| crystal | symmetry | system | measured | theory | remark | result |
|---|---|---|---|---|---|---|
| Ta2NiSi3 | Fmmm | - | - | PBEsol+DMFT | - | electronic heat capacity coefficient γ 6.810 mJ/(mol K²) |
| Si0.77Ca0.23O0.674N0.73 glass | - | - | - | r2SCAN+rVV10 | a learned potential made the glass | vibrational entropy at 300 K 1.62 k_B per atom; zero-point energy 99.4 meV/atom |
| Al2Rb2Sb3 | C2/m | - | - | r2SCAN+rVV10 | - | energy above hull 56 meV/atom; cohesive energy 2.91 eV/atom; states at Fermi level 0.21 per eV per atom; unenhanced Sommerfeld coefficient 3.50 mJ/(mol K²); density 4.13 g/cm³; formation energy with spin-orbit coupling -0.401 eV/atom |
| Ru | P63/mmc | - | Ru (close-packed hexagonal, P63/mmc): standard entropy = 6.82 cal/(mol K) | r2SCAN | - | vibrational entropy (50 K) 1.6 J/(mol K); vibrational entropy (100 K) 8.5 J/(mol K); vibrational entropy (200 K) 21.7 J/(mol K); vibrational entropy (298 K) 30.7 J/(mol K); vibrational entropy (600 K) 47.6 J/(mol K); vibrational entropy (1000 K) 60.2 J/(mol K) |
| NaS7SiY3 | P63 | - | - | r2SCAN | - | isochoric heat capacity (50 K) 54 J/(mol K); isochoric heat capacity (100 K) 146 J/(mol K); isochoric heat capacity (200 K) 235 J/(mol K); isochoric heat capacity (298 K) 266 J/(mol K); isochoric heat capacity (600 K) 290 J/(mol K); isochoric heat capacity (1000 K) 296 J/(mol K) |
| Al5Pd3 | Pmmm | lattice fixed to that of Ag3Al5 | - | PBEsol+DMFT | - | electronic heat capacity coefficient γ 6.848 mJ/(mol K²) |
| hcp Eu | P63/mmc | - | Eu (Im-3m): cohesive energy = 175.3 kJ/mol (atomisation enthalpy), Sommerfeld coefficient = 6 mJ/(mol K²); Eu (bcc, Im-3m): density = 5243 kg/m³ (293 K) | r2SCAN | - | energy above hull 7 meV/atom; cohesive energy 2.18 eV/atom; states at Fermi level 1.60 per eV per atom; unenhanced Sommerfeld coefficient 3.77 mJ/(mol K²); density 5.91 g/cm³ |
| BaAl2Se2S2 | Cccm | - | - | r2SCAN+rVV10 | - | vibrational entropy (50 K) 29.4 J/(mol K); vibrational entropy (100 K) 79.1 J/(mol K); vibrational entropy (200 K) 161.0 J/(mol K); vibrational entropy (298 K) 220.5 J/(mol K); vibrational entropy (600 K) 334.6 J/(mol K); vibrational entropy (1000 K) 422.1 J/(mol K) |
| SnO2 | Fddd | - | SnO2 (P42/mnm): linear thermal expansion coefficient = 3.4 10⁻⁶/K (300 K, average over axes), heat capacity = 12.6 cal/(mol K) (298 K); SnO2 (rutile, P42/mnm): Grüneisen parameter = 0.892 (298 K, thermodynamic, from measured expansion, bulk modulus and heat capacity); SnO2 (tetragonal, P42/mnm): standard entropy = 49.04 J/(mol K) (298 K) | PBEsol | - | mean linear thermal expansion coefficient at 300 K 2.628 10⁻⁶/K; mean Grüneisen parameter at 300 K 0.522; heat capacity at constant pressure at 300 K 56.85 J/(mol K); entropy at 298.15 K 58.14 J/(mol K) |
| CuSn2Zr6 | P-62m | - | - | r2SCAN | - | energy above hull 12 meV/atom; cohesive energy 5.36 eV/atom; states at Fermi level 0.86 per eV per atom; unenhanced Sommerfeld coefficient 18.18 mJ/(mol K²); density 7.17 g/cm³; formation energy with spin-orbit coupling -0.408 eV/atom |
| Al4AuGe2La | R-3m | element: Au | - | r2SCAN, harmonic, at constant volume | - | harmonic heat capacity at 298 K by r2SCAN 183.2 J/(mol K) |
| AlMn3Ta2 | Cmmm | -2.4% biaxial strain parallel to (001) | - | PBEsol+DMFT | - | electronic heat capacity coefficient γ 33.012 mJ/(mol K²) |